Calculated properties

| crystal | space group | theory | T_vis of a 10 nm metal film from DMFT [%] | calculated paramagnetic-state gap in the dynamical mean-field theory calculation of optical properties [eV] | ratio of DMFT to DFT optical spectral weight up to 0.5 eV [%] | optical absorption coefficient α at λ = 5000 nm (DMFT) [per μm] | R(5000 nm) from DMFT [%] | flat-surface solar absorptivity calculated by DMFT [%] |
|---|---|---|---|---|---|---|---|---|
| Mn2FeB2 | P4/mbm | r2SCAN+DMFT at 600 K with a fixed double counting | 24 | 0.0 | 86 | 32.8 | 86 | 38.6 |
| FeCoSi | Pnma, orthorhombic | r2SCAN+DMFT at 600 K with a fixed double counting | 29 | 0.0 | 97 | 26.0 | 83 | 44.2 |